Computed values

Formula; Space group; System; Functional; Remark; Result; experiment
orthorhombic Pt10CuNi; Imm2; -; PBEsol+DMFT; -; Sommerfeld parameter γ 57.10 mJ/(mol K²); -
tetragonal LaRhNiSnSb; P4/nmm; -; PBEsol+DMFT; -; Sommerfeld parameter γ 7.485 mJ/(mol K²); -
monoclinic Mn2CrSe6; C2/m; -; r2SCAN+rVV10; -; "vibrational entropy S_vib at T = 50 K 32.4 J/(mol K); vibrational entropy S_vib at T = 100 K 103.5 J/(mol K); vibrational entropy S_vib at T = 200 K 223.2 J/(mol K); vibrational entropy S_vib at T = 298 K 305.1 J/(mol K); vibrational entropy S_vib at T = 600 K 457.2 J/(mol K); vibrational entropy S_vib at T = 1000 K 570.6 J/(mol K)"; -
rhombohedral Sc4NiRh2Ga; R-3m; -; r²SCAN; -; "convex hull distance ΔE_hull 57 meV per atom; E_coh 5.09 eV/atom; Fermi-level density of states 0.53 per eV per atom; Sommerfeld parameter γ from the bare DOS at E_F 10.00 mJ/(mol K²); mass density 6.30 g/cm3"; -
trigonal Ag3SbO3; P-31m; -; PET-MAD, harmonic, at constant volume, on a structure that the potential relaxed and DFT didn't; -; MLIP harmonic C_V(298 K) 144.2 J/(mol K); -
a-ZnO–GeO2–WO3–In2O3 (45.4 mol% ZnO, 30.9 mol% GeO2, 20.6 mol% WO3, 3.1 mol% In2O3); -; -; r2SCAN+rVV10; a learned potential made the glass; "vibrational contribution to the entropy at 300 K 2.60 k_B per atom; ZPVE 70.0 meV per atom"; -
ZrPd2; I4/mmm; -; r2SCAN, harmonic; -; "upper bound over lower bound of the lowest forbidden phonon frequency range (DFT-r2SCAN, 1 if there is none) 1; r2SCAN ZPE 23.9 meV per atom; S_vib(298 K, r2SCAN) 117.6 J/(mol K)"; -
monoclinic Li2MnPuSe4; P2/m; -; r²SCAN; -; "convex hull distance ΔE_hull 21 meV per atom; E_coh 3.84 eV/atom; Fermi-level density of states 0.37 per eV per atom; Sommerfeld parameter γ from the bare DOS at E_F 6.96 mJ/(mol K²); mass density 5.99 g/cm3; formation energy per atom including spin-orbit coupling -1.375 eV/atom"; -
hexagonal CoGa2Al6; P-62m; -; PBEsol+DMFT; -; Sommerfeld parameter γ 5.571 mJ/(mol K²); -
tetragonal LaSc4Cu5; P4/mmm; -; r²SCAN; -; "convex hull distance ΔE_hull 23 meV per atom; E_coh 4.18 eV/atom; Fermi-level density of states 0.64 per eV per atom; Sommerfeld parameter γ from the bare DOS at E_F 15.0 mJ/(mol K²); mass density 5.83 g/cm3"; -
KNd2NbO6; C2/m; -; r²SCAN; -; "heat capacity at constant volume (50 K) 37 J/(mol K); heat capacity at constant volume (100 K) 95 J/(mol K); heat capacity at constant volume (200 K) 166 J/(mol K); heat capacity at constant volume (298 K) 201 J/(mol K); heat capacity at constant volume (600 K) 234 J/(mol K); heat capacity at constant volume (1000 K) 244 J/(mol K)"; -
B1 RbCl; -; -; r2SCAN+rVV10; -; "heat capacity at constant volume (50 K) 27.4 J/(mol K); heat capacity at constant volume (100 K) 41.8 J/(mol K); heat capacity at constant volume (200 K) 47.6 J/(mol K); heat capacity at constant volume (298 K) 48.8 J/(mol K); heat capacity at constant volume (600 K) 49.6 J/(mol K); heat capacity at constant volume (1000 K) 49.8 J/(mol K)"; heat capacity 51 J/(mol K) (283 K)
hexagonal Hf6AlP2; P-62m; -; r²SCAN; -; "convex hull distance ΔE_hull 84 meV per atom; E_coh 6.17 eV/atom; Fermi-level density of states 0.23 per eV per atom; Sommerfeld parameter γ from the bare DOS at E_F 4.86 mJ/(mol K²); mass density 11.47 g/cm3; formation energy per atom including spin-orbit coupling -0.775 eV/atom"; -
monoclinic Ba2Mn2Rh2As3P; C2; pressurized to 4.5 GPa; PBEsol+DMFT; -; Sommerfeld parameter γ 22.43 mJ/(mol K²); -
Bi4Te3; R-3m; -; r2SCAN+rVV10; -; "E_coh 2.72 eV/atom; Fermi-level density of states 0.04 per eV per atom; Sommerfeld parameter γ from the bare DOS at E_F 0.70 mJ/(mol K²); mass density 8.24 g/cm3; formation energy per atom including spin-orbit coupling -0.144 eV/atom"; Bi4Te3 (pilsenite, R-3m): density 8.45 g/cm³
a-ZrO2–BaO–TiO2 (51 mol% ZrO2, 28 mol% BaO, 21 mol% TiO2); -; -; r2SCAN+rVV10; a learned potential made the glass; "vibrational contribution to the entropy at 300 K 2.59 k_B per atom; ZPVE 63.7 meV per atom"; -